With HSEsol, we obtain for Lu4SbSe3 (I4/mmm, #139) a volume of 23.1 Å³ per atom.

With DFT (r2SCAN), we obtain for silver copper fluoride (Ag26CuF27) (Fm-3m, #225) a volume of 14.7 Å³ per atom.

With DFT (r2SCAN), we obtain for gallium gold tin antimonide (Ga5Au2SnSb) (Imm2, #44) a volume of 22.1 Å³ per atom.

Calculations on TiAs (titanium monoarsenide) (P63/mmc, #194) (at 5 gigapascals) with DFT (PBEsol) yield a volume of 16.2 Å³ per atom.

Calculations on AgLi2PSe4 (I-42m, #121) with PET-MAD-S 1.6+D3(BJ) (machine-learned potential) yield a volume of 22.5 Å³ per atom.

Calculations on actinium gallium nitride (AcGaN) (R-3m, #166) with r²SCAN+rVV10 yield a volume of 20.9 Å³ per atom.

With r²SCAN+U, we obtain for cerium cobalt protactinium oxide (CeCoPa2O8) (P2/m, #10) a volume of 12.7 Å³ per atom.

Calculations on Sr(ClO4)2·9H2O (Cmcm, #63) with r²SCAN+rVV10 yield a volume of 8.9 Å³ per atom.

Calculations on zinc gallium selenide (ZnGaSe2) (P-3m1, #164) with r²SCAN+rVV10 yield a volume of 22.4 Å³ per atom.

Calculations on Ca3P2 (tricalcium diphosphide) (C2/m, #12) with r²SCAN+rVV10 yield a volume of 26.9 Å³ per atom.

With DFT (r2SCAN), we obtain for Sr2Pd4Sb3As (P-4m2, #115) a volume of 22.7 Å³ per atom.

With AM05, we obtain for lanthanum gallium selenide (LaGaSe2) (P21, #4) (at 4 gigapascals) a volume of 22.7 Å³ per atom.

With r²SCAN+rVV10, we obtain for Na3SbO (Cmc21, #36) a volume of 21.1 Å³ per atom.

With DFT (PBEsol), we obtain for HfMn2Co2Zn (Imm2) (1 + 1 superlattice) (remark: not the ground state) a volume of 12.5 Å³ per atom.

Calculations on titanium vanadium silicide (Ti2VSi3) (Amm2, #38) with r²SCAN+D3(BJ)-ATM yield a volume of 13.7 Å³ per atom.

Calculations on Sc2HfZn2 intermetallic (Cmcm, #63) with DFT (r2SCAN) yield a volume of 19.1 Å³ per atom.

With r²SCAN+rVV10, we obtain for barium zirconium antimonide (BaZrSb2) (R-3m, #166) a volume of 32.2 Å³ per atom.

With DFT (r2SCAN), we obtain for La3In2Ga4 intermetallic (C2/m, #12) a volume of 25.9 Å³ per atom.

Calculations on barium lutetium palladium oxide (Ba3LuPd2O9) (P63/mmc, #194) with DFT (r2SCAN) yield a volume of 14.4 Å³ per atom.

Calculations on K2CuAuBr6 (I4/mmm) with r²SCAN+rVV10 yield a volume of 29.6 Å³ per atom.

With LAK, we obtain for barium iridium sulfide (Ba4IrS6) (R-3c, #167) a volume of 28.2 Å³ per atom.

With r²SCAN+rVV10, we obtain for strontium calcium silver chloride (SrCaAg2Cl6) (R3, #146) a volume of 26.3 Å³ per atom.

Calculations on NiSiAsP2 (Cm) with DFT (r2SCAN) yield a volume of 16.3 Å³ per atom.

With r²SCAN+U+rVV10, we obtain for thallium silver copper chloride (Tl2AgCuCl5) (Cmc21, #36) a volume of 24.5 Å³ per atom.

Calculations on Ce3In5 intermetallic (Cmcm, #63) with DFT (r2SCAN) yield a volume of 28.4 Å³ per atom.

With r²SCAN+rVV10, we obtain for barium indium bismuth antimonide (BaIn2BiSb) (P2/m, #10) a volume of 36.0 Å³ per atom.

With DFT (r2SCAN), we obtain for Mg6Rh5Ga intermetallic (Immm, #71) a volume of 15.1 Å³ per atom.

With PET-MAD-S 1.6 (machine-learned potential), we obtain for Ba4Pt intermetallic (Pm-3m, #221) (-0.75% (001) biaxial strain) a volume of 50.1 Å³ per atom.

With hybrid DFT (HSE06), we obtain for CsKH2I4 (I422, #97) (at 0.5 gigapascals) a volume of 38.4 Å³ per atom.

Calculations on Cs4KNiO4 (Pbca) with r²SCAN+U yield a volume of 25.6 Å³ per atom.

With r²SCAN+rVV10, we obtain for Al2SeF4 (P21, #4) a volume of 15.4 Å³ per atom.

Calculations on strontium nickel platinum germanide (Sr2NiPt3Ge4) (P-4m2, #115) with DFT (r2SCAN) yield a volume of 19.2 Å³ per atom.